Simulation summary

DFT (r2SCAN) predicts that BiCd₂SbO₆ (No. 146) has a unit cell volume (hexagonal axes) of 409.9 Å³ and a number of formula units Z of 3.
PET-OMat-S (machine-learned potential) predicts that Sn₈Au₂Pd₃Co (No. 6) has a volume of the unit cell of 307.9 Å³ and a number of formula units Z of 1.